Simulation summary

compound  space group  functional  result
MnFe6Ge  P-6m2  r2SCAN meta-GGA  Drude plasma energy ħΩ_p 3.34 eV; v$_F$,rms 3.21 ×10⁵ m/s; product of resistivity and mean free path 15.9 ×10⁻¹⁶ Ω m²; ħω_p,min 2.82 eV; maximum Drude plasma frequency 4.19 eV; best-axis ρλ 11.2 ×10⁻¹⁶ Ω m²
tetragonal Ag-Au-Bi compound AgAu$_{14}$Bi  #123  r2SCAN meta-GGA  Drude plasma energy ħΩ_p 5.73 eV; v$_F$,rms 9.05 ×10⁵ m/s; product of resistivity and mean free path 14.3 ×10⁻¹⁶ Ω m²; ħω_p,min 5.35 eV; maximum Drude plasma frequency 5.91 eV; best-axis ρλ 13.7 ×10⁻¹⁶ Ω m²
orthorhombic zirconium iron germanide (Zr$_3$FeGe$_2$)  #62  r2SCAN meta-GGA  Drude plasma energy ħΩ_p 1.63 eV; v$_F$,rms 2.07 ×10⁵ m/s; product of resistivity and mean free path 40.3 ×10⁻¹⁶ Ω m²; ħω_p,min 1.52 eV; maximum Drude plasma frequency 1.73 eV; best-axis ρλ 35.8 ×10⁻¹⁶ Ω m²
Sc2Mg2CuAgAu2  P-4m2  r2SCAN meta-GGA  Drude plasma energy ħΩ_p 5.54 eV; v$_F$,rms 6.32 ×10⁵ m/s; product of resistivity and mean free path 10.6 ×10⁻¹⁶ Ω m²; ħω_p,min 5.47 eV; maximum Drude plasma frequency 5.57 eV; best-axis ρλ 10.4 ×10⁻¹⁶ Ω m²
orthorhombic Sr-Zn-Bi compound Sr$_6$Zn$_2$Bi  #71  r2SCAN meta-GGA  Drude plasma energy ħΩ_p 1.80 eV; v$_F$,rms 2.86 ×10⁵ m/s; product of resistivity and mean free path 49.9 ×10⁻¹⁶ Ω m²; ħω_p,min 1.51 eV; maximum Drude plasma frequency 2.07 eV; best-axis ρλ 40.1 ×10⁻¹⁶ Ω m²
orthorhombic Zn-Al compound Zn$_5$Al  #38  r2SCAN meta-GGA  Drude plasma energy ħΩ_p 8.19 eV; v$_F$,rms 12.3 ×10⁵ m/s; product of resistivity and mean free path 9.81 ×10⁻¹⁶ Ω m²; ħω_p,min 6.81 eV; maximum Drude plasma frequency 10.07 eV; best-axis ρλ 7.49 ×10⁻¹⁶ Ω m²
monoclinic Ba-Ca-Sn compound Ba$_2$Ca$_3$Sn$_4$  #14  r2SCAN meta-GGA  Drude plasma energy ħΩ_p 1.15 eV; v$_F$,rms 1.38 ×10⁵ m/s; product of resistivity and mean free path 57.8 ×10⁻¹⁶ Ω m²; ħω_p,min 0.98 eV; maximum Drude plasma frequency 1.31 eV; best-axis ρλ 49.9 ×10⁻¹⁶ Ω m²
orthorhombic Y-Ru-Sn compound Y$_2$Ru$_2$Sn  #71  r2SCAN meta-GGA  Drude plasma energy ħΩ_p 3.35 eV; v$_F$,rms 3.72 ×10⁵ m/s; product of resistivity and mean free path 17.7 ×10⁻¹⁶ Ω m²; ħω_p,min 3.28 eV; maximum Drude plasma frequency 3.46 eV; best-axis ρλ 16.5 ×10⁻¹⁶ Ω m²
orthorhombic Ru-Ga compound RuGa$_6$  #63  r2SCAN meta-GGA  Drude plasma energy ħΩ_p 3.21 eV; v$_F$,rms 5.49 ×10⁵ m/s; product of resistivity and mean free path 28.1 ×10⁻¹⁶ Ω m²; ħω_p,min 2.44 eV; maximum Drude plasma frequency 3.98 eV; best-axis ρλ 19.7 ×10⁻¹⁶ Ω m²
Ta3Cr8In  P3m1  r2SCAN meta-GGA  Drude plasma energy ħΩ_p 2.72 eV; v$_F$,rms 2.70 ×10⁵ m/s; product of resistivity and mean free path 19.5 ×10⁻¹⁶ Ω m²; ħω_p,min 2.28 eV; maximum Drude plasma frequency 2.92 eV; best-axis ρλ 17.9 ×10⁻¹⁶ Ω m²
triclinic AgMo$_6$Se$_4$S$_4$  #1  r2SCAN meta-GGA  Drude plasma energy ħΩ_p 1.30 eV; v$_F$,rms 1.59 ×10⁵ m/s; product of resistivity and mean free path 50.5 ×10⁻¹⁶ Ω m²; ħω_p,min 1.12 eV; maximum Drude plasma frequency 1.50 eV; best-axis ρλ 38.4 ×10⁻¹⁶ Ω m²
RhAuZn2  P4/mmm  r2SCAN meta-GGA  Drude plasma energy ħΩ_p 4.78 eV; v$_F$,rms 8.58 ×10⁵ m/s; product of resistivity and mean free path 19.1 ×10⁻¹⁶ Ω m²; ħω_p,min 4.32 eV; maximum Drude plasma frequency 5.58 eV; best-axis ρλ 13.9 ×10⁻¹⁶ Ω m²
Heusler Ni$_2$TaGa  -  r2SCAN meta-GGA  Drude plasma energy ħΩ_p 4.18 eV; v$_F$,rms 4.30 ×10⁵ m/s; product of resistivity and mean free path 12.3 ×10⁻¹⁶ Ω m²
Y2Pd2In  C2/c  r2SCAN meta-GGA  Drude plasma energy ħΩ_p 3.19 eV; v$_F$,rms 3.97 ×10⁵ m/s; product of resistivity and mean free path 20.3 ×10⁻¹⁶ Ω m²; ħω_p,min 2.56 eV; maximum Drude plasma frequency 3.70 eV; best-axis ρλ 15.3 ×10⁻¹⁶ Ω m²
tetragonal ordered Sr$_{0.5}$Ca$_{0.5}$Ni$_4$Sn$_2$  #97  r2SCAN meta-GGA  Drude plasma energy ħΩ_p 3.28 eV; v$_F$,rms 3.34 ×10⁵ m/s; product of resistivity and mean free path 16.2 ×10⁻¹⁶ Ω m²; ħω_p,min 3.01 eV; maximum Drude plasma frequency 3.75 eV; best-axis ρλ 11.6 ×10⁻¹⁶ Ω m²
YMg5Ag  Cmcm  r2SCAN meta-GGA  Drude plasma energy ħΩ_p 3.78 eV; v$_F$,rms 5.68 ×10⁵ m/s; product of resistivity and mean free path 21.0 ×10⁻¹⁶ Ω m²; ħω_p,min 3.41 eV; maximum Drude plasma frequency 4.40 eV; best-axis ρλ 16.4 ×10⁻¹⁶ Ω m²